First-principles data

monoclinic SnGe<sub>2</sub>Si<sub>3</sub>N<sub>8</sub> in No. 5; SevenNet-l3i5 (machine-learned potential); unit-cell volume (28 atoms) 317.1 Å³
orthorhombic InGa<sub>2</sub>YN<sub>4</sub> in No. 25; PET-OMat-S+D3(BJ) (machine-learned potential); unit-cell volume (8 atoms) 92.97 Å³; volume per atom 11.62 Å³